Rb4BaPu3O12 (R-3) by r²SCAN+U -> occupation n_5f per Pu atom 4.8, Pu 5f-band center vs. VBM (occupied states) -2.16 eV, occupation n_2p per O atom 4.6, O 2p-band center vs. VBM (occupied states) -2.63 eV
monoclinic SnF<sub>2</sub> (Cc) by r²SCAN+rVV10 -> minimum tin–fluorine bond distance d<sub>min</sub> 2.09 angstrom
rhombohedral Ba<sub>3</sub>(AsO<sub>4</sub>)<sub>2</sub> (R-3m), K<sub>Ba</sub> defect, 6c lattice site at (0, 0, 0.21) in reduced coordinates by HSE06 (remark: further charges may be stable) -> charge-state transition level (+/0) referenced to the VBM 0.29 eV, charge-state transition level (+/0) under the CBM 5.99 eV, charge-state transition level (0/-) referenced to the VBM 0.82 eV, charge-state transition level (0/-) under the CBM 5.46 eV
orthorhombic YZr<sub>5</sub> (Amm2) by r²SCAN -> C<sub>abs</sub>/V of a small sphere in water (400–700 nm) 12 μm²/μm³, C<sub>abs</sub>/V of a small sphere in water (700–1350 nm) 4.1 μm²/μm³
tetragonal Mg<sub>12</sub>InSn<sub>3</sub> (P4/mmm) by r²SCAN -> shear modulus 26.7 GPa, Young's modulus 67.4 GPa, Poisson's ratio σ 0.26, crystallographic density D<sub>x</sub> 3.58 g/cm^3, bulk modulus 47.4 GPa, A^U 0.06
triclinic C<sub>9</sub>H<sub>12</sub>Cl<sub>2</sub>CuN<sub>4</sub> (P-1) by r²SCAN+rVV10 -> calculated E<sub>g</sub> (direct) 1.75 eV
trigonal In<sub>5</sub>AlP<sub>4</sub>As<sub>2</sub> (P3m1) by RS-DDH -> calculated band gap 0.68 eV
B2CS (I-42d) by HLE16 -> calculated band gap 2.09 eV
CuCNS (P63mc), -0.5% biaxial strain in the (10-10) plane by GGA-PBEsol -> lowest optical phonon frequency at Γ (imaginary shown as negative) 26.32 cm-1, mean high-frequency relative permittivity 5.049, n<sub>∞</sub> (orientational average) 2.247
BaAu4Sn12 (Im-3), (310) surface by r²SCAN -> WF 4.26 eV
monoclinic Sc<sub>2</sub>Ta<sub>2</sub>C<sub>3</sub> (C2/m) by r²SCAN -> formation energy -0.72 eV atom⁻¹
fluorite CaF<sub>2</sub>, under uniaxial strain of +2% in the [110] direction, other dimensions fixed by GGA-PBEsol -> lowest optical phonon frequency at Γ (imaginary shown as negative) 224.9 cm-1, mean high-frequency relative permittivity 2.311, n<sub>∞</sub> (orientational average) 1.520 [measured: unstrained CaF2 (Fm-3m): electronic permittivity 2.056 (at visible frequencies); unstrained CaF2 (fluorspar, Fm-3m): refractive index 1.434 (at 589 nm)]